compound; space group; method; remark; result
vanadium diselenide (VSe2); P-3m1; DFT-r2SCAN; -; net moment 1.02 μB/formula unit
CrFeCoGa; F-43m; vdW-DF; -; total magnetic moment per formula unit 2.01 μB
Hf6Ge7Se7; Amm2; r²SCAN+rVV10; -; net moment per formula unit 0.00 μB
Cu2W2O7; P-1; DFT-r2SCAN; -; net moment per formula unit 0.00 μB
Li4PbCu3F12; Im-3; DFT-r2SCAN; -; magnetic moment 3.0 μB/formula unit
Ca2Rh3Li; R-3m; PBEsol+SOC; -; total spin moment 0.59 μB/formula unit
thortveitite-type calcium pyroarsenate; -; DFT-r2SCAN; -; total magnetic moment per formula unit 0.00 μB
ZrRh; Cmcm; DFT-r2SCAN; -; net moment 0.00 μB/formula unit
half-Heusler LiMgBi; F-43m; DFT-r2SCAN; -; total magnetic moment 0.00 μB per formula unit
CrTiN2; P4/mmm; DFT (LDA); other calculations of this phase find no net moment; magnetic moment 2.30 μB/formula unit
La3Ag2Sn; Cmmm; DFT-r2SCAN; -; net magnetic moment 0.8 μB/formula unit
Ba4AlSi3; Pmm2; DFT-r2SCAN; -; net moment 0.70 μB per formula unit
IrCo12Ga2Sn; P4/mmm; DFT-PBE; another spin order may be lower; magnetic moment per formula unit 15.47 μB
RuCo2Ni2Al5; Amm2; DFT-HSE06; another spin order may be lower; net magnetic moment 1.86 μB/formula unit
PbTaO4; P-1; r²SCAN+rVV10; -; net magnetic moment 0.00 μB per formula unit
ScWN3; R3c; DFT-HSE06; -; total spin moment per formula unit 0.00 μB